Calculated properties

r²SCAN run on tetragonal CaNdO2 (space group I41/amd, no. 141) finished: unit cell volume (Z = 4) = 238.7 Å³